crystal	symmetry	functional	result
CoNi2	Cmcm, No. 63	DFT (r2SCAN)	imaginary part of the dielectric constant due to interband transitions at 3 eV 13; imaginary part of the dielectric constant due to interband transitions at 5 eV 3.9
Nb2Ni2In	P42/mnm, No. 136	DFT (r2SCAN)	imaginary part of the dielectric constant due to interband transitions at 0.5 eV 78; imaginary part of the dielectric constant due to interband transitions at 0.75 eV 54; imaginary part of the dielectric constant due to interband transitions at 1 eV 52; imaginary part of the dielectric constant due to interband transitions at 1.25 eV 41; imaginary part of the dielectric constant due to interband transitions at 1.5 eV 32; imaginary part of the dielectric constant due to interband transitions at 2 eV 29
CaAcRhZn	Amm2, No. 38	DFT (r2SCAN)	imaginary part of the dielectric constant due to interband transitions at 3 eV 11; imaginary part of the dielectric constant due to interband transitions at 5 eV 4.2
HfRuIn5	P4/mmm	DFT (r2SCAN)	imaginary part of the dielectric constant due to interband transitions at 3 eV 20; imaginary part of the dielectric constant due to interband transitions at 5 eV 9.5
BaPd4Bi2	I4/mcm, No. 140	DFT (r2SCAN)	imaginary part of the dielectric constant due to interband transitions at 3 eV 11; imaginary part of the dielectric constant due to interband transitions at 5 eV 7.0
Mg14CuGa	P-6m2, No. 187	DFT (r2SCAN)	imaginary part of the dielectric constant due to interband transitions at 0.5 eV 149; imaginary part of the dielectric constant due to interband transitions at 0.75 eV 114; imaginary part of the dielectric constant due to interband transitions at 1 eV 76; imaginary part of the dielectric constant due to interband transitions at 1.25 eV 59; imaginary part of the dielectric constant due to interband transitions at 1.5 eV 39; imaginary part of the dielectric constant due to interband transitions at 2 eV 13
Sc4Ni3Pt2	C2/m	DFT (r2SCAN)	imaginary part of the dielectric constant due to interband transitions at 0.5 eV 81; imaginary part of the dielectric constant due to interband transitions at 0.75 eV 46; imaginary part of the dielectric constant due to interband transitions at 1 eV 27; imaginary part of the dielectric constant due to interband transitions at 1.25 eV 20; imaginary part of the dielectric constant due to interband transitions at 1.5 eV 18; imaginary part of the dielectric constant due to interband transitions at 2 eV 15
La2ScZrP4	P2/m, No. 10	DFT (r2SCAN)	imaginary part of the dielectric constant due to interband transitions at 3 eV 10; imaginary part of the dielectric constant due to interband transitions at 5 eV 8.7
Zr3Al3N	Fd-3m, No. 227	DFT (r2SCAN)	imaginary part of the dielectric constant due to interband transitions at 3 eV 18; imaginary part of the dielectric constant due to interband transitions at 5 eV 11
SmRh6Ge4	P-6m2, No. 187	DFT (r2SCAN)	imaginary part of the dielectric constant due to interband transitions at 0.5 eV 38; imaginary part of the dielectric constant due to interband transitions at 0.75 eV 43; imaginary part of the dielectric constant due to interband transitions at 1 eV 35; imaginary part of the dielectric constant due to interband transitions at 1.25 eV 30; imaginary part of the dielectric constant due to interband transitions at 1.5 eV 28; imaginary part of the dielectric constant due to interband transitions at 2 eV 21
Y2ScIr2	C2/m, No. 12	DFT (r2SCAN)	imaginary part of the dielectric constant due to interband transitions at 0.5 eV 62; imaginary part of the dielectric constant due to interband transitions at 0.75 eV 42; imaginary part of the dielectric constant due to interband transitions at 1 eV 32; imaginary part of the dielectric constant due to interband transitions at 1.25 eV 29; imaginary part of the dielectric constant due to interband transitions at 1.5 eV 23; imaginary part of the dielectric constant due to interband transitions at 2 eV 22
Sc2RhPdAl4	Amm2, No. 38	DFT (r2SCAN)	imaginary part of the dielectric constant due to interband transitions at 0.5 eV 54; imaginary part of the dielectric constant due to interband transitions at 0.75 eV 35; imaginary part of the dielectric constant due to interband transitions at 1 eV 28; imaginary part of the dielectric constant due to interband transitions at 1.25 eV 26; imaginary part of the dielectric constant due to interband transitions at 1.5 eV 24; imaginary part of the dielectric constant due to interband transitions at 2 eV 15
Sr3Ag4In2	C2/m, No. 12	DFT (r2SCAN)	imaginary part of the dielectric constant due to interband transitions at 3 eV 4.3; imaginary part of the dielectric constant due to interband transitions at 5 eV 4.3
Ba2Pt4SnBi3	P-4m2, No. 115	r2SCAN+rVV10	imaginary part of the dielectric constant due to interband transitions at 0.5 eV 62; imaginary part of the dielectric constant due to interband transitions at 0.75 eV 35; imaginary part of the dielectric constant due to interband transitions at 1 eV 23; imaginary part of the dielectric constant due to interband transitions at 1.25 eV 17; imaginary part of the dielectric constant due to interband transitions at 1.5 eV 18; imaginary part of the dielectric constant due to interband transitions at 2 eV 15
Sr2AgAuBi2	P3m1, No. 156	r2SCAN+rVV10	imaginary part of the dielectric constant due to interband transitions at 0.5 eV 6.2; imaginary part of the dielectric constant due to interband transitions at 0.75 eV 10; imaginary part of the dielectric constant due to interband transitions at 1 eV 9.1; imaginary part of the dielectric constant due to interband transitions at 1.25 eV 7.6; imaginary part of the dielectric constant due to interband transitions at 1.5 eV 6.9; imaginary part of the dielectric constant due to interband transitions at 2 eV 22
Sr3Pd2Sn9	Immm, No. 71	DFT (r2SCAN)	imaginary part of the dielectric constant due to interband transitions at 3 eV 13; imaginary part of the dielectric constant due to interband transitions at 5 eV 5.8
Sc3Rh2Ge4	C2/m	DFT (r2SCAN)	imaginary part of the dielectric constant due to interband transitions at 0.5 eV 56; imaginary part of the dielectric constant due to interband transitions at 0.75 eV 41; imaginary part of the dielectric constant due to interband transitions at 1 eV 29; imaginary part of the dielectric constant due to interband transitions at 1.25 eV 28; imaginary part of the dielectric constant due to interband transitions at 1.5 eV 22; imaginary part of the dielectric constant due to interband transitions at 2 eV 20
Er5NiPb3	P63/mcm, No. 193	DFT (r2SCAN)	imaginary part of the dielectric constant due to interband transitions at 0.5 eV 54; imaginary part of the dielectric constant due to interband transitions at 0.75 eV 39; imaginary part of the dielectric constant due to interband transitions at 1 eV 25; imaginary part of the dielectric constant due to interband transitions at 1.25 eV 20; imaginary part of the dielectric constant due to interband transitions at 1.5 eV 19; imaginary part of the dielectric constant due to interband transitions at 2 eV 17
Y2CoGa8	P4/mmm, No. 123	DFT (r2SCAN)	imaginary part of the dielectric constant due to interband transitions at 3 eV 18; imaginary part of the dielectric constant due to interband transitions at 5 eV 6.9
AgCuSe4	P2/c	DFT (r2SCAN)	imaginary part of the dielectric constant due to interband transitions at 0.5 eV 14; imaginary part of the dielectric constant due to interband transitions at 0.75 eV 34; imaginary part of the dielectric constant due to interband transitions at 1 eV 26; imaginary part of the dielectric constant due to interband transitions at 1.25 eV 17; imaginary part of the dielectric constant due to interband transitions at 1.5 eV 11; imaginary part of the dielectric constant due to interband transitions at 2 eV 8.1
Nb2RuPt6	C2/m, No. 12	DFT (r2SCAN)	imaginary part of the dielectric constant due to interband transitions at 0.5 eV 95; imaginary part of the dielectric constant due to interband transitions at 0.75 eV 66; imaginary part of the dielectric constant due to interband transitions at 1 eV 55; imaginary part of the dielectric constant due to interband transitions at 1.25 eV 49; imaginary part of the dielectric constant due to interband transitions at 1.5 eV 46; imaginary part of the dielectric constant due to interband transitions at 2 eV 31
Hf2Pt3Au	P4mm	DFT (r2SCAN)	imaginary part of the dielectric constant due to interband transitions at 0.5 eV 20; imaginary part of the dielectric constant due to interband transitions at 0.75 eV 11; imaginary part of the dielectric constant due to interband transitions at 1 eV 13; imaginary part of the dielectric constant due to interband transitions at 1.25 eV 15; imaginary part of the dielectric constant due to interband transitions at 1.5 eV 12; imaginary part of the dielectric constant due to interband transitions at 2 eV 7.2
Nb2IrPd2	Immm, No. 71	DFT (r2SCAN)	imaginary part of the dielectric constant due to interband transitions at 0.5 eV 60; imaginary part of the dielectric constant due to interband transitions at 0.75 eV 32; imaginary part of the dielectric constant due to interband transitions at 1 eV 31; imaginary part of the dielectric constant due to interband transitions at 1.25 eV 29; imaginary part of the dielectric constant due to interband transitions at 1.5 eV 26; imaginary part of the dielectric constant due to interband transitions at 2 eV 28
Y3Mg4S8	C2/m	DFT (r2SCAN)	imaginary part of the dielectric constant due to interband transitions at 0.5 eV 0.19; imaginary part of the dielectric constant due to interband transitions at 0.75 eV 0.58; imaginary part of the dielectric constant due to interband transitions at 1 eV 0.14; imaginary part of the dielectric constant due to interband transitions at 1.25 eV 0.21; imaginary part of the dielectric constant due to interband transitions at 1.5 eV 0.38; imaginary part of the dielectric constant due to interband transitions at 2 eV 0.16
Th5GeSb4	I4/m, No. 87	r2SCAN+rVV10	imaginary part of the dielectric constant due to interband transitions at 3 eV 14; imaginary part of the dielectric constant due to interband transitions at 5 eV 8.6
TiNi12Si3	P4/mmm, No. 123	DFT (r2SCAN)	imaginary part of the dielectric constant due to interband transitions at 3 eV 14; imaginary part of the dielectric constant due to interband transitions at 5 eV 8.4
ZrPd4Zn5	P4/mmm, No. 123	DFT (r2SCAN)	imaginary part of the dielectric constant due to interband transitions at 0.5 eV 95; imaginary part of the dielectric constant due to interband transitions at 0.75 eV 54; imaginary part of the dielectric constant due to interband transitions at 1 eV 47; imaginary part of the dielectric constant due to interband transitions at 1.25 eV 27; imaginary part of the dielectric constant due to interband transitions at 1.5 eV 14; imaginary part of the dielectric constant due to interband transitions at 2 eV 9.6
LaIr2As2	P4/nmm, No. 129	DFT (r2SCAN)	imaginary part of the dielectric constant due to interband transitions at 3 eV 13; imaginary part of the dielectric constant due to interband transitions at 5 eV 10
Y2MgRu	P4/mmm, No. 123	DFT (r2SCAN)	imaginary part of the dielectric constant due to interband transitions at 3 eV 9.4; imaginary part of the dielectric constant due to interband transitions at 5 eV 7.0
LaZrNi2	P4/mmm	DFT (r2SCAN)	imaginary part of the dielectric constant due to interband transitions at 3 eV 13; imaginary part of the dielectric constant due to interband transitions at 5 eV 9.4
Sc4Ni2ZnGa	R-3m	DFT (r2SCAN)	imaginary part of the dielectric constant due to interband transitions at 0.5 eV 49; imaginary part of the dielectric constant due to interband transitions at 0.75 eV 15; imaginary part of the dielectric constant due to interband transitions at 1 eV 7.1; imaginary part of the dielectric constant due to interband transitions at 1.25 eV 5.5; imaginary part of the dielectric constant due to interband transitions at 1.5 eV 5.6; imaginary part of the dielectric constant due to interband transitions at 2 eV 8.6
AlGe	P-1, No. 2	DFT (r2SCAN)	imaginary part of the dielectric constant due to interband transitions at 3 eV 27; imaginary part of the dielectric constant due to interband transitions at 5 eV 8.7